First-principles data

Y3LiAl2 (P4/mmm) by DFT (r2SCAN) -> theoretical density 3.734 g/cm³, average nearest-neighbour interatomic distance 3.122 Å, cell parameter a 3.588 Å, lattice constant c 11.31 Å, d_avg (Y site to first-shell neighbours) 3.289 Å
amorphous Ge8Se65Te27 by r²SCAN+rVV10 (remark: a learned potential made the glass) -> density (d) 4.714 g/cm³, modulus of elasticity 14.130 GPa, mean coordination 2.236, average nearest-neighbor bond length 2.493 Å, formation energy per atom 0.025 eV atom⁻¹